formula; symmetry; system; theory; remark; result
Na2EuO3; C2/c; -; r2SCAN; -; "energy above hull 11 meV/atom; cohesive energy 4.25 eV/atom; density 4.94 g/cm³"
Ga4As3P; P-43m; -; PBEsol, with the gap widened to HSE06's; -; "electronic permittivity with the gap widened to HSE06's 10.6; static permittivity with the gap widened to HSE06's 12.6"
Fe5Co6Al; Immm; -; r2SCAN; -; volume 11 Å³/atom
Tl3NdPm2Te6; C2/m; -; r²SCAN+rVV10; 4f levels left out; "energy above hull 0.0 meV/atom; density 7.05 g/cm³; formation energy with spin-orbit coupling -1.217 eV/atom"
Sc3Co2Ni; P4/mmm; -; r2SCAN; -; magnetic moment 0.1 μB/atom
Ga4GeSb2Te; I-42m; Ge vacancy; r²SCAN+rVV10 with HSE06 band edges; further charges may be stable; "unpaired electrons (charge -1) 1; unpaired electrons (charge -2) 0.00"
Ba3SrO4; Cmmm; -; r2SCAN; -; volume 20 Å³/atom
Ni12GeSb3; P4/mmm; -; r2SCAN; -; resistivity times mean free path along worst axis 18.7 ×10⁻¹⁶ Ω m²